rock-salt CaS [Fm-3m] (+1.2% uniaxial strain along [001]) was studied in DFT (PBEsol), where its hole mass (harmonic mean over directions) equals 0.476 m_e, its shear modulus (Hill average) equals 41.30 GPa, its Young's modulus (Hill average) equals 100.6 GPa, its energy relative to the unstrained cell equals 1.247 meV/atom and its uniaxial stress, positive in tension equals 1.472 GPa.